r²SCAN predicts that intermetallic Sc$_{5}$Ru$_{3}$ in No. 193 has a mean atoms-in-molecules (AIM) charge on Sc of 1.40 e and a mean atoms-in-molecules (AIM) charge on Ru of -2.33 e.

r²SCAN gives Zr4SnC2Bi in P-6m2 a mean atoms-in-molecules (AIM) charge on Zr of 1.60 e, a mean atoms-in-molecules (AIM) charge on Sn of -1.01 e, a mean atoms-in-molecules (AIM) charge on C of -2.23 e and a mean atoms-in-molecules (AIM) charge on Bi of -0.93 e.

r²SCAN gives Sr7Pd4O15 in Pc a mean atoms-in-molecules (AIM) charge on Sr of 1.62 e, a mean atoms-in-molecules (AIM) charge on Pd of 1.41 e and a mean atoms-in-molecules (AIM) charge on O of -1.13 e.

r²SCAN predicts that intermetallic Hf$_{3}$Pd$_{4}$In in No. 123 has a mean atoms-in-molecules (AIM) charge on Hf of 1.68 e, a mean atoms-in-molecules (AIM) charge on Pd of -1.32 e and a mean atoms-in-molecules (AIM) charge on In of 0.25 e.

r²SCAN predicts that α-RbN3 in I4/mcm has a mean atoms-in-molecules (AIM) charge on Rb of 0.87 e and a mean atoms-in-molecules (AIM) charge on N of -0.29 e.

r²SCAN gives intermetallic Ti$_{3}$NbIn$_{2}$ in No. 164 a mean atoms-in-molecules (AIM) charge on Ti of 0.99 e, a mean atoms-in-molecules (AIM) charge on Nb of -0.59 e and a mean atoms-in-molecules (AIM) charge on In of -1.19 e.

r²SCAN+rVV10 predicts that C$_{24}$H$_{16}$Cu$_{4}$N$_{30}$ in No. 2 has a mean atoms-in-molecules (AIM) charge on Cu of 1.13 e, a mean atoms-in-molecules (AIM) charge on C of 0.28 e, a mean atoms-in-molecules (AIM) charge on N of -0.43 e and a mean atoms-in-molecules (AIM) charge on H of 0.11 e.

r²SCAN gives palladium indium germanide (Pd$_{12}$In$_{3}$Ge) in No. 123 a mean atoms-in-molecules (AIM) charge on Pd of -0.25 e, a mean atoms-in-molecules (AIM) charge on In of 0.85 e and a mean atoms-in-molecules (AIM) charge on Ge of 0.50 e.

r²SCAN gives O1 P1 Y1 in No. 62 a mean atoms-in-molecules (AIM) charge on Y of 2.03 e, a mean atoms-in-molecules (AIM) charge on P of -0.57 e and a mean atoms-in-molecules (AIM) charge on O of -1.46 e.

r²SCAN+U+rVV10 predicts that cobalt platinum chloride (CoPtCl$_{6}$) in No. 15 has a mean atoms-in-molecules (AIM) charge on Co of 1.26 e, a mean atoms-in-molecules (AIM) charge on Pt of 1.07 e and a mean atoms-in-molecules (AIM) charge on Cl of -0.39 e.

r²SCAN gives intermetallic Ti$_{2}$V$_{2}$Ga in No. 12 a mean atoms-in-molecules (AIM) charge on Ti of 0.84 e, a mean atoms-in-molecules (AIM) charge on V of -0.23 e and a mean atoms-in-molecules (AIM) charge on Ga of -1.20 e.

r²SCAN gives cobalt tantalum selenide (Co$_{3}$Ta$_{2}$Se$_{8}$) in No. 55 a mean atoms-in-molecules (AIM) charge on Co of 0.48 e, a mean atoms-in-molecules (AIM) charge on Ta of 1.71 e and a mean atoms-in-molecules (AIM) charge on Se of -0.61 e.